DFT results

GGA-PBEsol run on Rb2MgGeTe4 (I-42m) finished: electron effective mass m* = 0.36 m_0
r²SCAN + SOC run on triclinic Al1 C1 Cl4 Cu1 O1 (P-1), conduction-band electrons (remark: The electrons are so heavy that they may hop rather than move in bands, which the calculation assumes) finished: peak τ-scaled power factor σS²/τ at 300 K = 3.8 ×10¹⁰ W/(m K² s), peak τ-scaled power factor σS²/τ at 600 K = 3.7 ×10¹⁰ W/(m K² s), peak τ-scaled power factor σS²/τ at 900 K = 3.2 ×10¹⁰ W/(m K² s)
MACE-MPA-0 (machine-learned potential) run on monoclinic Cr1 Cu1 Se4 (P2/m) finished: B0 = 37 GPa
r²SCAN run on SrAu2GaGe (P4/nmm) finished: ρλ along the worst axis = 18.5 ×10⁻¹⁶ Ω m²